## SSe2SnTeTi, two-dimensional structure, in-plane εxx = εyy = +2%
PET-MAD-S 1.6+D3(BJ) (machine-learned potential) results
total energy per atom referenced to zero strain: 6.972 meV/atom
mean in-plane stress (σxx + σyy)/2 (negative in compression): 1.346 N/m

## rock-salt BaS in Fm-3m, +1% uniaxial strain along [001]
PET-MAD-S 1.6 (machine-learned potential) results
total energy per atom referenced to zero strain: 0.931 meV/atom
stress along the uniaxial loading direction (positive for tension): 0.879 GPa

## rutile GeO2 in P42/mnm, -1.5% biaxial strain in the (001) plane
rigid-ion Morse (force field) results
total energy per atom referenced to zero strain: 6.967 meV/atom
mean biaxial stress (tension positive): -8.164 GPa

## wurtzite zinc monoxide, (0001) in-plane biaxial strain of -2.4%
DFT (PBEsol) results
total energy per atom referenced to zero strain: 10.42 meV/atom
mean biaxial stress (tension positive): -5.217 GPa

## GaInSe2 in P-3m1, (0001) in-plane biaxial strain of +1.2%
PBE+D3(BJ) results
total energy per atom referenced to zero strain: 1.975 meV/atom
mean biaxial stress (tension positive): 1.021 GPa

## B3 aluminium antimonide, (110) in-plane biaxial strain of -1.5%
PET-MAD-S 1.6 (machine-learned potential) results
total energy per atom referenced to zero strain: 4.327 meV/atom
mean biaxial stress (tension positive): -1.585 GPa

## Br8SbV in P2, (010) in-plane biaxial strain of -4.5%
DFT-LDA results
total energy per atom referenced to zero strain: 12.84 meV/atom
mean biaxial stress (tension positive): -1.775 GPa

## zinc-blende GeSn, (001) in-plane biaxial strain of -0.8%
MACE-MPA-0 (machine-learned potential) results
total energy per atom referenced to zero strain: 0.694 meV/atom
mean biaxial stress (tension positive): -0.492 GPa

## ThCr2Si2-type BaCu2S2, (001) in-plane biaxial strain of +3%
AM05 results
total energy per atom referenced to zero strain: 12.19 meV/atom
mean biaxial stress (tension positive): 3.325 GPa

## CaSb2Zn2 in P-3m1, (0001) in-plane biaxial strain of -0.5%
SevenNet-l3i5 (machine-learned potential) results
total energy per atom referenced to zero strain: 0.293 meV/atom
mean biaxial stress (tension positive): -0.358 GPa

## β-cristobalite silicon(IV) oxide in I-42d, (001) in-plane biaxial strain of +2%
Vashishta (force field) results
total energy per atom referenced to zero strain: 1.431 meV/atom
mean biaxial stress (tension positive): 0.779 GPa

## rock-salt strontium monoselenide in Fm-3m, -3.6% biaxial strain parallel to (001), zero out-of-plane strain
DFT (PBEsol) results
total energy per atom referenced to zero strain: 36.07 meV/atom
mean biaxial stress (tension positive): -5.650 GPa